When tetragonal Al3Ba5F19 (I4/m, No. 87) is calculated with r2SCAN (remark: has imaginary modes), the frequency of the most unstable phonon mode is -45 cm⁻¹, the highest phonon frequency ω_max is 701 cm⁻¹ and the zone-center wavenumber νLO of the highest longitudinal mode is 701 cm⁻¹.

When monoclinic VAgO2F2 (P21/m, No. 11) is calculated with r2SCAN (remark: has imaginary modes), the frequency of the most unstable phonon mode is -102 cm⁻¹ and the highest phonon frequency ω_max is 1022 cm⁻¹.

When cubic Ti4Pd3CaO12 (Im-3, No. 204) is calculated with r2SCAN (remark: has imaginary modes), the frequency of the most unstable phonon mode is -95 cm⁻¹ and the highest phonon frequency ω_max is 726 cm⁻¹.

We ran r2SCAN on YRh3Si2 (P6/mmm) (remark: has imaginary modes) and found that its frequency of the most unstable phonon mode is -129 cm⁻¹ and its highest phonon frequency ω_max is 489 cm⁻¹.

We ran r2SCAN on monoclinic LiGeSbO5 (C2/c, No. 15) (remark: has imaginary modes) and found that its frequency of the most unstable phonon mode is -103 cm⁻¹, its highest phonon frequency ω_max is 913 cm⁻¹ and its zone-center wavenumber νLO of the highest longitudinal mode is 913 cm⁻¹.

When Rb2BaCr2O8 (R-3m) is calculated with r2SCAN (remark: has imaginary modes), the frequency of the most unstable phonon mode is -26 cm⁻¹, the highest phonon frequency ω_max is 985 cm⁻¹ and the zone-center wavenumber νLO of the highest longitudinal mode is 984 cm⁻¹.

When cubic GaCo5S8 (F-43m, No. 216) is calculated with r2SCAN (remark: has imaginary modes), the frequency of the most unstable phonon mode is -35 cm⁻¹.

When monoclinic Mn2SiF8 (C2/m, No. 12) is calculated with r²SCAN+U (remark: has imaginary modes), the frequency of the most unstable phonon mode is -37 cm⁻¹, the highest phonon frequency ω_max is 887 cm⁻¹ and the zone-center wavenumber νLO of the highest longitudinal mode is 886 cm⁻¹.

We ran r2SCAN on Ca2Ti3O8 (P63mc) (remark: has imaginary modes) and found that its frequency of the most unstable phonon mode is -105 cm⁻¹, its highest phonon frequency ω_max is 731 cm⁻¹ and its zone-center wavenumber νLO of the highest longitudinal mode is 731 cm⁻¹.

When orthorhombic YGdO3 (Pnma, No. 62) is calculated with r2SCAN (remark: has imaginary modes), the frequency of the most unstable phonon mode is -111 cm⁻¹ and the highest phonon frequency ω_max is 643 cm⁻¹.

We ran r²SCAN+U on tetragonal MnSr2TeO6 (I4/m, No. 87) (remark: has imaginary modes) and found that its frequency of the most unstable phonon mode is -43 cm⁻¹, its highest phonon frequency ω_max is 721 cm⁻¹ and its zone-center wavenumber νLO of the highest longitudinal mode is 709 cm⁻¹.

When gamma2-Zn13Co is calculated with r2SCAN (remark: has imaginary modes), the frequency of the most unstable phonon mode is -22 cm⁻¹ and the highest phonon frequency ω_max is 269 cm⁻¹.

When monoclinic Bi2Y2O7 (Cm, No. 8) is calculated with r2SCAN (remark: has imaginary modes), the frequency of the most unstable phonon mode is -50 cm⁻¹, the highest phonon frequency ω_max is 657 cm⁻¹ and the zone-center wavenumber νLO of the highest longitudinal mode is 645 cm⁻¹.

When monoclinic barium metavanadate (BaV2O6) (C2/m, No. 12) is calculated with r2SCAN (remark: has imaginary modes), the frequency of the most unstable phonon mode is -34 cm⁻¹, the highest phonon frequency ω_max is 1040 cm⁻¹ and the zone-center wavenumber νLO of the highest longitudinal mode is 1038 cm⁻¹.

When CuP3O9 (Cc) is calculated with r2SCAN (remark: has imaginary modes), the frequency of the most unstable phonon mode is -36 cm⁻¹.

We ran r2SCAN on Ag4AuF5 (Immm) (remark: has imaginary modes) and found that its frequency of the most unstable phonon mode is -14 cm⁻¹.

We ran r2SCAN on trigonal SrBa3Ge2O8 (P-3m1, No. 164) (remark: has imaginary modes) and found that its frequency of the most unstable phonon mode is -67 cm⁻¹, its highest phonon frequency ω_max is 875 cm⁻¹ and its zone-center wavenumber νLO of the highest longitudinal mode is 875 cm⁻¹.

We ran r2SCAN on orthorhombic RhAg3F8 (C222, No. 21) (remark: has imaginary modes) and found that its frequency of the most unstable phonon mode is -20 cm⁻¹.

When orthorhombic TiMnCaSrO6 (Pma2, No. 28) is calculated with r²SCAN+U (remark: has imaginary modes), the frequency of the most unstable phonon mode is -89 cm⁻¹, the highest phonon frequency ω_max is 868 cm⁻¹ and the zone-center wavenumber νLO of the highest longitudinal mode is 862 cm⁻¹.

When hexagonal barium zinc orthosilicate (BaZnSiO4) (P63, No. 173) is calculated with r2SCAN (remark: has imaginary modes), the frequency of the most unstable phonon mode is -21 cm⁻¹, the highest phonon frequency ω_max is 992 cm⁻¹ and the zone-center wavenumber νLO of the highest longitudinal mode is 989 cm⁻¹.

We ran r²SCAN+rVV10 on orthorhombic Ag3AsF8 (C222, No. 21) (remark: has imaginary modes) and found that its frequency of the most unstable phonon mode is -52 cm⁻¹, its highest phonon frequency ω_max is 735 cm⁻¹ and its zone-center wavenumber νLO of the highest longitudinal mode is 732 cm⁻¹.

We ran r2SCAN on orthorhombic Sr4N2F5 (Immm, No. 71) (remark: has imaginary modes) and found that its frequency of the most unstable phonon mode is -166 cm⁻¹.